First-principles data

crystal  symmetry  system  method  remark  result
HP3-SiS2  -  -  optB88-vdW  -  bulk modulus K 34 GPa
NdMgSn  I4/mmm  119Sn Mössbauer spectrum  r2SCAN  -  δ(Sn) relative to CaSnO3 or SnO2 1.90 mm/s; Mössbauer quadrupole splitting of tin -0.57 mm/s; EFG tensor eigenvalue Vzz for Sn 6.89 ×10²¹ V/m²; Sn quadrupolar asymmetry parameter ηQ 0.00
YScMg4  F-43m, No. 216  -  r2SCAN  -  4d-projected local density of states at the Fermi level per eV per yttrium atom 1.74; 3d-projected local density of states at the Fermi level per eV per scandium atom 2.39
GaAs0.8125Sb0.1875/Al0.125Ga0.875As0.875Sb0.125, coherently strained to (001)-oriented In0.125Al0.875As  -  -  HSE06+SOC  -  conduction band offset (Al0.125Ga0.875As0.875Sb0.125 relative to GaAs0.8125Sb0.1875) 0.096 eV; valence band offset (GaAs0.8125Sb0.1875 relative to Al0.125Ga0.875As0.875Sb0.125) 0.140 eV; calculated Eg(GaAs0.8125Sb0.1875) 0.948 eV; calculated Eg(Al0.125Ga0.875As0.875Sb0.125) 1.184 eV
Li8CoN3  C2/m, No. 12  -  r2SCAN  -  b-axis hole effective mass 0.79 m₀; hole eff. mass (5° from a) 19 m₀
CdHgSSe  Pmn21  (100) surface, 8.5 Å film  r2SCAN  -  surface ionisation energy 6.02 eV
rhombohedral PdCoO2 (01-12)/tetragonal CaO2 (001) junction  -  -  r2SCAN+rVV10  this method failed a lab check: work of separation  work per unit area to separate the interface into two free surfaces 0.86 J/m2
LiNiCoF6  P4_2nm, No. 102  -  r2SCAN+U  -  ab-plane effective electron mass 24 m₀